DFT results

When Ti2FeIrSb2 (R3m, no. 160) is calculated with r²SCAN, the mean Ti Bader volume is 11.2 Å3, the mean Fe Bader volume is 15.8 Å3, the mean Ir Bader volume is 24.3 Å3 and the mean Sb Bader volume is 24.4 Å3.